crystal & space group & system & method & remark & formation energy [eV/atom] & experimental value \\
\hline
Rh2Al9 & P21/c & - & DFT-r2SCAN & - & -0.52 & - \\
CaCu2O4 & I41/a & - & AM05 & - & -1.31 & - \\
Mg5Ag & Cm & - & DFT-r2SCAN & - & -0.05 & - \\
CoPd4Sb2 & P63cm & - & r2SCAN+rVV10 & - & -0.30 & - \\
RbLuSe2 & P63/mmc & - & r2SCAN+rVV10 & - & -1.97 & - \\
Hg2ReO5 & P-1 & - & r2SCAN+rVV10 & - & -1.19 & - \\
Rb2UO4 & I4/mmm & - & DFT-HSE06 & - & -2.76 & formation enthalpy = -452 kcal/mol (298 K, solution-reaction calorimetry) \\
C2H7N3O3 & Pna21 & - & r2SCAN+rVV10 & - & -0.46 & - \\
SiP2O7 & P63/m & - & r2SCAN+rVV10 & - & -2.54 & - \\
BaSnO3 & Cmcm & - & DFT (LDA) & doubtful: it includes the strain energy of another functional's geometry & -2.53 & - \\
Li2InBiCl6 & R-3 & - & DFT-r2SCAN & - & -1.47 & - \\
Hf5Zr3N2 & Ibam & - & DFT-r2SCAN & - & -0.73 & - \\
AgZr3 & P-6m2 & - & DFT-HSE06 & - & 0.10 & - \\
GaBiCl6 & P312 & - & vdW-DF & - & -1.36 & - \\
CaFeO3 & P21/c & - & DFT-HSE06 & - & -2.06 & - \\
Zr2ZnN & R-3m & - & DFT-HSE06 & doubtful: it includes the strain energy of another functional's geometry & -1.05 & - \\
KNa2HfF8 & P2/m & - & DFT-r2SCAN & - & -3.22 & - \\
AgZn2AlTe4 & I-42m & - & DFT-PBEsol & - & -0.34 & - \\
MoRhAg & Imm2 & - & r2SCAN-L & - & 0.21 & - \\
Ta2V3 & Fmmm & - & DFT-PBEsol & - & 0.05 & - \\
Y3RuPd2 & P4/mmm & - & DFT-r2SCAN & - & -0.74 & - \\
Y2HfO5 & Pnma & - & DFT-r2SCAN & - & -3.84 & - \\
Y17Zr20N40 & R-3m & - & DFT-r2SCAN & - & -1.90 & - \\
ScTlCu2O4 & P-3m1 & 1 + 1 superlattice & DFT-r2SCAN & - & -1.63 & - \\
GaIn3As3Sb & P3m1 & - & SevenNet-0+D3(BJ) (machine-learned potential) & - & -0.14 & - \\
Hf2CN4 & P-3m1 & - & DFT-PBEsol & - & -1.25 & - \\
BiScO2 & P-3 & - & r2SCAN+rVV10 & - & -2.63 & - \\
SrFeGa3 & Pm-3m & - & DFT-r2SCAN & - & -0.28 & - \\
TeS2O8 & C2/m & - & r2SCAN+rVV10 & - & -1.14 & - \\
MgNiO3 & R-3 & - & r2SCAN+U & - & -1.66 & - \\
PbBiO2I & I4mm & - & DFT-PBEsol & - & -1.22 & - \\
Ca2IrPd3Sb4 & P-4m2 & - & DFT-r2SCAN & - & -0.67 & - \\